First-principles data

r²SCAN+rVV10 predicts that hexagonal CaSb (calcium antimonide) (space group P6̄2m, no. 189) has an interband ε2 (0.5 eV) of 2.3, an interband ε2 (0.75 eV) of 10, an interband ε2 (1 eV) of 8.0, an interband ε2 (1.25 eV) of 8.1, an interband ε2 (1.5 eV) of 13 and an interband ε2 (2 eV) of 3.2. r²SCAN predicts that ZrAu2Zn (space group Fm-3m) has an interband ε2 (0.5 eV) of 25, an interband ε2 (0.75 eV) of 29, an interband ε2 (1 eV) of 27, an interband ε2 (1.25 eV) of 23, an interband ε2 (1.5 eV) of 20 and an interband ε2 (2 eV) of 13.